## K2Pb2O3 (space group I2_13)
r²SCAN shifted to the HSE06 gap results
direct absorption coefficient at 589 nm: 0.00 per μm
theoretical maximum power conversion efficiency of a 0.5 μm thick solar cell from direct absorption: 12.1 %